Simulation summary

According to r2SCAN, Rb2Te2 (P-62m) has a powder d_eff of 0.08 pm/V, a maximum SHG coefficient d for parallel pump and harmonic polarizations of 0.12 pm/V and a Miller δ of 0.003 pm/V.
According to r2SCAN, W3Se2S4 (P3m1) has a powder d_eff of 3.52 pm/V, a maximum SHG coefficient d for parallel pump and harmonic polarizations of 4.97 pm/V and a Miller δ of 0.004 pm/V.
At the r2SCAN level, Ca2ZnAs2 (Cmc21) shows a powder d_eff of 13.4 pm/V, a maximum SHG coefficient d for parallel pump and harmonic polarizations of 29.9 pm/V and a Miller δ of 0.024 pm/V.
According to r2SCAN, Mg2CdO3 (Cc) has a powder d_eff of 2.94 pm/V, a maximum SHG coefficient d for parallel pump and harmonic polarizations of 5.90 pm/V and a Miller δ of 0.188 pm/V.
At the r2SCAN level, SrMg2V2O8 (I41cd, No. 110) shows a powder d_eff of 0.30 pm/V, a maximum SHG coefficient d for parallel pump and harmonic polarizations of 0.46 pm/V and a Miller δ of 0.018 pm/V.
At the r2SCAN level, Cu4HfSe4 (I-42m, No. 121) shows a powder d_eff of 40.0 pm/V, a maximum SHG coefficient d for parallel pump and harmonic polarizations of 54.7 pm/V and a Miller δ of 0.108 pm/V.
According to r2SCAN, Ga3AlSb4 (P-43m) has a powder d_eff of 195 pm/V, a maximum SHG coefficient d for parallel pump and harmonic polarizations of 267 pm/V, a n of 3.694 and a Miller δ of 0.097 pm/V.
According to r2SCAN, Na(N2H4)2(BH4) (Cc, No. 9) has a powder d_eff of 0.13 pm/V, a maximum SHG coefficient d for parallel pump and harmonic polarizations of 0.24 pm/V and a Miller δ of 0.055 pm/V.
According to r2SCAN, LaMg2VN4 (Pmn21, No. 31) has a powder d_eff of 9.85 pm/V, a maximum SHG coefficient d for parallel pump and harmonic polarizations of 14.2 pm/V and a Miller δ of 0.083 pm/V.
According to r2SCAN, AlTa(PO4)2(SO4) (Cc) has a powder d_eff of 1.49 pm/V, a maximum SHG coefficient d for parallel pump and harmonic polarizations of 2.22 pm/V and a Miller δ of 0.246 pm/V.
At the r2SCAN level, zirconium disulfide (P63mc, No. 186) shows a powder d_eff of 3.63 pm/V, a maximum SHG coefficient d for parallel pump and harmonic polarizations of 8.94 pm/V and a Miller δ of 0.011 pm/V.
According to r2SCAN, KB5O6(OH)4·2H2O (Aea2) has a powder d_eff of 0.06 pm/V, a maximum SHG coefficient d for parallel pump and harmonic polarizations of 0.14 pm/V and a Miller δ of 0.041 pm/V.
At the r2SCAN level, NaHg2O2I (P6222) shows a powder d_eff of 0.00 pm/V and a maximum SHG coefficient d for parallel pump and harmonic polarizations of 0.00 pm/V.
According to r2SCAN, BaHgSnS4 (Ama2, No. 40) has a powder d_eff of 8.32 pm/V, a maximum SHG coefficient d for parallel pump and harmonic polarizations of 12.1 pm/V and a Miller δ of 0.100 pm/V.
At the r2SCAN level, Y3Si6N11 (P4bm, No. 100) shows a powder d_eff of 3.36 pm/V, a maximum SHG coefficient d for parallel pump and harmonic polarizations of 3.82 pm/V and a Miller δ of 0.060 pm/V.
According to r2SCAN, GeB4O7 (Pmn21, No. 31) has a powder d_eff of 1.38 pm/V, a maximum SHG coefficient d for parallel pump and harmonic polarizations of 1.73 pm/V and a Miller δ of 0.086 pm/V.